Mg₂₁Ta₁₀N₃₀ [P1, triclinic]
functional: r2SCAN meta-GGA
net magnetic moment per formula unit: 0.00 μB

Ba₄Fe₄MoO₄(SO₄)₇ [P1, triclinic]
functional: r2SCAN+U
remark: the magnetic order is undecided
magnetic moment: 0.00 μB/formula unit

Y2Ru [I4/mcm]
functional: r2SCAN meta-GGA
net magnetic moment: 0.00 μB/formula unit

WFe₅Al₄ [P4/mmm, tetragonal]
functional: HSE12s
remark: other calculations of this phase find no net moment
net moment per formula unit: 13.61 μB

Mn₂Fe₅Al [P4/mmm, tetragonal]
functional: r2SCAN meta-GGA
magnetic moment: 10.9 μB/formula unit

NiTiF₈ [C2/m, monoclinic]
functional: r2SCAN+rVV10
total spin moment: 0.00 μB/formula unit

Li₂NbS₃ [P1̄, triclinic]
functional: r2SCAN meta-GGA
total magnetic moment per formula unit: 0.00 μB

ZnAl₂SnO₆ [Pna2₁, orthorhombic]
functional: r2SCAN+rVV10
net moment per formula unit: 0.00 μB

hexagonal YInO₃ [P6₃cm, hexagonal]
functional: r2SCAN meta-GGA
net moment: 0.00 μB per formula unit

CdPo [P63mc]
functional: DFT (PBEsol)
total magnetic moment per formula unit: 0.00 μB

Sc₄C₃ [I4̄3d, cubic]
functional: r2SCANh
magnetic moment: 0.00 μB/formula unit

Pb2InNbO6 [Amm2]
functional: HSE06 hybrid DFT
magnetic moment: 0.00 μB per formula unit